Calculated properties

Task: estimate the DD-r2SCANH result for Ag3 F1 Te1 [R3, #146].
Answer: calculated band gap 1.32 eV

Q: What does r2SCAN give for Au2 Ga1 In2 [P2<sub>1</sub>/m, #11]?
A: The calculated band gap is 0.00 eV.